r2SCAN run on MgCr₅S₈ (I4̄m2) finished: CV at 50 K = 42 J/(mol K), CV at 100 K = 143 J/(mol K), CV at 200 K = 265 J/(mol K), CV at 298 K = 307 J/(mol K), CV at 600 K = 337 J/(mol K), CV at 1000 K = 344 J/(mol K)
PBEsol+DMFT at 600 K with a fixed double counting run on VCo₄H₅ (I4/m), double counting: fixed, bands: pbesol, kelvin: 600 finished: minimum of the magnetic-ion character at the VBM and at the CBM (DMFT, 0 if gapless or if the gap is set by a wide band) = 0.00 %, electronic heat capacity coefficient by DMFT = 45 mJ/(mol K²)
PBEsol+DMFT run on Nb2C (P-3m1) finished: electronic heat capacity coefficient = 2.910 mJ/(mol K²); vs observed: NbC0.5 (alloy, orthorhombic): Sommerfeld coefficient = 0.839 mJ/(mol K²)
r²SCAN+rVV10 run on K2CrNpSe4 (P2/m) finished: E_hull = 72 meV per atom, atomisation energy per atom = 4.06 eV atom⁻¹, electronic density of states at the Fermi level N(EF) = 0.24 per eV per atom, band-structure Sommerfeld coefficient γ_band = 4.48 mJ/(mol K²), D_calc = 5.28 g cm⁻³, formation energy per atom including spin-orbit coupling = -1.379 eV atom⁻¹
r2SCAN run on GaAlTeO₆ (P4₂nm) finished: CV at 50 K = 9.9 J/(mol K), CV at 100 K = 44.1 J/(mol K), CV at 200 K = 110.7 J/(mol K), CV at 298 K = 153.0 J/(mol K), CV at 600 K = 201.6 J/(mol K), CV at 1000 K = 216.0 J/(mol K)
r2SCAN run on NiPt₂Si₂ (P1̄) finished: E_hull = 103 meV per atom, atomisation energy per atom = 5.64 eV atom⁻¹, electronic density of states at the Fermi level N(EF) = 0.46 per eV per atom, band-structure Sommerfeld coefficient γ_band = 5.40 mJ/(mol K²), D_calc = 11.87 g cm⁻³, formation energy per atom including spin-orbit coupling = -0.548 eV atom⁻¹
PBEsol+DMFT run on Ti₂NbZn₃ (P4/mmm), (1 1 0) surface plane, film thickness 4.0 Å (remark: doubtful: the k-mesh, or the interpolation on it, may be too coarse) finished: electronic heat capacity coefficient = 57.288 mJ/(mol K²)
r2SCAN run on Cu2ZnSiTe2Se2 (C2) finished: S_vib(50 K) = 41.6 J/(mol K), S_vib(100 K) = 113.6 J/(mol K), S_vib(200 K) = 222.4 J/(mol K), S_vib(298 K) = 294.4 J/(mol K), S_vib(600 K) = 429.6 J/(mol K), S_vib(1000 K) = 530.4 J/(mol K)
PBEsol+DMFT run on HfV2Ga4 (I4/mmm), (101) surface, 4.0 Å film finished: electronic heat capacity coefficient = 43.134 mJ/(mol K²)
r2SCAN run on VIr₃In₂ (P4/mmm) finished: E_hull = 138 meV per atom, atomisation energy per atom = 5.43 eV atom⁻¹, electronic density of states at the Fermi level N(EF) = 0.52 per eV per atom, band-structure Sommerfeld coefficient γ_band = 7.38 mJ/(mol K²), D_calc = 15.03 g cm⁻³, formation energy per atom including spin-orbit coupling = -0.280 eV atom⁻¹
r2SCAN run on Ni₂ZnSi₂ (P3̄m1) finished: E_hull = 17 meV per atom, atomisation energy per atom = 4.40 eV atom⁻¹, electronic density of states at the Fermi level N(EF) = 0.22 per eV per atom, band-structure Sommerfeld coefficient γ_band = 2.65 mJ/(mol K²), D_calc = 6.37 g cm⁻³
r²SCAN+rVV10 run on KHg(CN)2Cl·H2O (Pnma) finished: S_vib(50 K) = 48 J/(mol K), S_vib(100 K) = 111 J/(mol K), S_vib(200 K) = 209 J/(mol K), S_vib(298 K) = 279 J/(mol K), S_vib(600 K) = 417 J/(mol K), S_vib(1000 K) = 526 J/(mol K)
r²SCAN+rVV10 run on amorphous Si53Al47 oxynitride with 50% N (remark: a learned potential made the glass) finished: phonon contribution to the entropy at 300 K = 1.43 k_B per atom, vibrational zero-point energy = 102 meV per atom
PBEsol+DMFT run on Cr₃CN (Cmcm), (1 1 0) surface plane, film thickness 5.3 Å finished: electronic heat capacity coefficient = 23.685 mJ/(mol K²)
PBEsol+DMFT run on Sn₃VSe₃Te₅ (P3m1) finished: electronic heat capacity coefficient = 47.27 mJ/(mol K²)
r2SCAN run on Gd3Cu2CmO8 (P4mm) finished: E_hull = 3 meV per atom, atomisation energy per atom = 6.15 eV atom⁻¹, electronic density of states at the Fermi level N(EF) = 0.12 per eV per atom, band-structure Sommerfeld coefficient γ_band = 0.32 ×10⁻⁴ k_B/K per atom, D_calc = 8.96 g cm⁻³, net magnetic moment = 0.00 μB per formula unit